Calculated properties

Calculations on Be₂Cl₆Mg [C2/c] with r2SCAN+rVV10 yield a magnetic moment per formula unit of 0.00 μB.
With r2SCAN+rVV10, we obtain for AcBrSe [P2₁/c] a total magnetic moment of 0.00 μB/formula unit.
Calculations on IrRh₂V [P4/mmm] with r²SCAN yield a total magnetic moment of 0.00 μB per formula unit.
With GGA-PBEsol, we obtain for VFeCoRh [Pmmm] (remark: another spin order may be lower) a total magnetic moment of 1.23 μB/formula unit.
Calculations on tetragonal RhTi with rev-vdW-DF2 yield a net moment of 0.00 μB/formula unit.
Calculations on Be₃₁C₁₆Mo [I-43m] with r²SCAN yield a magnetic moment of 0.00 μB/formula unit.
Calculations on Bi₂La₂Mg₃NiO₂₄Sr₄Ta₄ [P-1] with r²SCAN yield a total spin moment of 0.00 μB/formula unit.
With r2SCAN+U, we obtain for CoCrO₅Zr [P2₁/c] a net magnetic moment per f.u. of 0.00 μ_B.
With r²SCAN, we obtain for AsCaHZn [P3m1] a total magnetic moment per formula unit of 0.00 μB.
Calculations on rock-salt yttrium monoxide with r²SCAN yield a total magnetic moment of 0.00 μB/formula unit.
Calculations on Co₃Pd [Cmmm] with LAK (remark: another spin order may be lower) yield a net magnetic moment of 6.11 μB per formula unit.
With r²SCAN, we obtain for PbRe2O6 [P4/mmm] a net moment per formula unit of 0.00 μB.
With r²SCAN, we obtain for Rh₇Ru₅ [R-3m] a magnetic moment of 0.00 μB/formula unit.
With r2SCAN+rVV10, we obtain for MoSe3 [C2] a total spin moment of 0.00 μB/formula unit.
With GGA-PBEsol, we obtain for Co₄Ir₃Ni [C222] (remark: another spin order may be lower) a net magnetic moment of 5.48 μB/formula unit.
Calculations on B20 chromium monogermanide [P2₁3] with LDA (remark: other calculations of this phase find no net moment) yield a total magnetic moment per formula unit of 0.82 μB.